Calculated properties

MACE-MPA-0+D3(BJ) (machine-learned potential) run on LiMgTlO3 (space group Imm2) finished: unit-cell volume = 133.4 Å³, number of formula units Z = 2, volume per atom = 11.12 Å³
r2SCAN meta-GGA run on CuAu8In2 (space group Immm) finished: conventional cell volume (Z = 2) = 406.6 Å³
r2SCAN+rVV10 run on NaAgPuBr6 (space group P-31c) finished: unit cell volume = 542.9 Å³, number of atoms in the cell = 18
PBEsol+D3(BJ) run on fcc elemental barium finished: unit cell volume (4 atoms) = 206.9 Å³, volume per atom = 51.73 Å³
GGA-PBE run on LaRe4Al8 (space group I4/mmm) finished: cell volume V = 437.1 Å³, number of formula units Z = 2, volume per atom = 16.81 Å³
DFT-LDA run on Rb3AuGe4 (space group Pmmn) finished: cell volume V (16 atoms) = 488.9 Å³
GGA-PBEsol run on CsCl (space group R-3m) finished: cell volume (hexagonal axes, Z = 3) = 202.4 Å³
DFT-LDA run on Cs2PbCl2At2 (space group I4/mmm) finished: cell volume = 574.1 Å³, number of formula units Z = 2